Task: estimate the r2SCAN+rVV10 result for tetradymite-type Bi2SeTe2 (R-3m, #166).
Answer: volume of the unit cell (hexagonal axes) 494.4 Å³, number of formula units Z 3 and volume per atom 32.96 Å³

Task: estimate the r2SCAN+SOC result for Cu2PtPd5 (I4/mmm, #139).
Answer: volume of the unit cell (16 atoms) 226.8 Å³ and volume per atom 14.17 Å³

Q: What does r²SCAN give for AgLiS (Cmme, #67)?
A: The volume of the unit cell (12 atoms) is 227.6 Å³ and the volume per atom is 18.96 Å³.

Task: estimate the r²SCAN result for CrRu2 (C2/m).
Answer: volume of the unit cell (12 atoms) 154.9 Å³ and volume per atom 12.91 Å³

Q: What does GGA-PBEsol give for In3P2As (I4/mmm, #139)?
A: The volume of the unit cell is 252.5 Å³, the number of atoms in the cell is 12 and the volume per atom is 21.04 Å³.

Q: What does rVV10 give for PtZrHfSe6 (P3m1, #156)?
A: The volume of the unit cell is 222.3 Å³ and the number of atoms in the cell is 9.

Task: estimate the r2SCAN+D4 result for antimony thiophosphate (P-1, #2).
Answer: volume of the unit cell 293.6 Å³ and number of formula units Z 2

Q: What does r²SCAN give for SnAuCs2 (I-42m, #121)?
A: The volume of the unit cell (32 atoms) is 1670 Å³.

Q: What does r²SCAN give for FeTcDy (Imma, #74)?
A: The volume of the unit cell (Z = 4) is 209.4 Å³.

Q: What does r2SCAN+rVV10 give for Ti2Ru4SnGe (I41/amd)?
A: The volume of the unit cell is 461.1 Å³, the number of atoms in the cell is 32 and the volume per atom is 14.41 Å³.

Task: estimate the GGA-PBEsol result for GaAlN2 (P-4m2, #115).
Answer: volume of the unit cell 87.33 Å³ and number of formula units Z 2

Task: estimate the r2SCAN+rVV10 result for CaSn2Se3 (Immm).
Answer: volume of the unit cell 321.4 Å³ and number of atoms in the cell 12

Q: What does GGA-PBEsol give for Ir4Nb3Ge4 (Immm, #71)?
A: The volume of the unit cell is 345.7 Å³ and the number of atoms in the cell is 22.

Task: estimate the r²SCAN result for CuRuCe (Pnma, #62).
Answer: volume of the unit cell 214.2 Å³, number of formula units Z 4 and volume per atom 17.85 Å³

Q: What does PET-OMat-S (machine-learned potential) give for AgCuHgGeTe4 (I-4)?
A: The volume of the unit cell (16 atoms) is 501.4 Å³ and the volume per atom is 31.33 Å³.

Task: estimate the RPBE+D4+SOC result for zincblende zinc telluride.
Answer: volume of the unit cell 223.9 Å³, number of formula units Z 4 and volume per atom 27.99 Å³

Task: estimate the PW91 result for GaTlPAs (R3m, #160).
Answer: volume of the unit cell (hexagonal axes, 12 atoms) 313.5 Å³ and volume per atom 26.12 Å³

Q: What does r2SCAN+rVV10 give for Zr2S3 (C2/m, #12)?
A: The volume of the unit cell is 405.2 Å³ and the number of atoms in the cell is 20.

Task: estimate the MACE-MPA-0 (machine-learned potential) result for SnHfCd2O6 (P4/m, #83).
Answer: volume of the unit cell (10 atoms) 128.6 Å³

Task: estimate the GGA-PBEsol result for LaY3Sc4O12 (Pm).
Answer: volume of the unit cell (20 atoms) 247.2 Å³

Q: What does GGA-PBEsol give for AlBN2 (P3m1, #156)?
A: The volume of the unit cell is 32.84 Å³ and the number of formula units Z is 1.

Task: estimate the r²SCAN result for PdO2 (Pa-3).
Answer: volume of the unit cell 117.0 Å³, number of formula units Z 4 and volume per atom 9.750 Å³

Task: estimate the r2SCAN+rVV10 result for PuScRb2S4 (P2/m, #10).
Answer: volume of the unit cell 209.7 Å³, number of atoms in the cell 8 and volume per atom 26.21 Å³

Q: What does r²SCAN give for SrMo5O8 (P21/c)?
A: The volume of the unit cell (Z = 4) is 653.0 Å³.

Task: estimate the PET-MAD-S 1.6 (machine-learned potential) result for RhHfGe (P-62m, #189).
Answer: volume of the unit cell 146.3 Å³ and number of formula units Z 3

Q: What does r2SCAN+rVV10 give for Ca2PCl (I41/amd)?
A: The volume of the unit cell is 394.1 Å³, the number of atoms in the cell is 16 and the volume per atom is 24.63 Å³.

Task: estimate the r²SCAN result for SnZn2Te4 (I-4, #82).
Answer: volume of the unit cell (Z = 2) 451.9 Å³

Q: What does MACE-MPA-0 (machine-learned potential) give for Mg6Pt2Ag (P-3m1)?
A: The volume of the unit cell (Z = 1) is 161.4 Å³.

Q: What does GGA-PBE give for GaInNAs (Pmm2, #25)?
A: The volume of the unit cell (Z = 1) is 77.73 Å³.

Task: estimate the r²SCAN result for Fe5Co2B2 (I41/amd).
Answer: volume of the unit cell 362.2 Å³ and number of formula units Z 4

Task: estimate the HSE result for Al2GaAs3 (Cmc2_1, #36).
Answer: volume of the unit cell 550.7 Å³ and number of atoms in the cell 24

Task: estimate the GGA-PBEsol result for thorium digermanide (I4_1/amd, #141).
Answer: volume of the unit cell 266.7 Å³ and number of atoms in the cell 12